Hf4Ta5Si6N18 (space group C2/m) was studied in r²SCAN, where its total spin moment per formula unit equals 0.00 μB.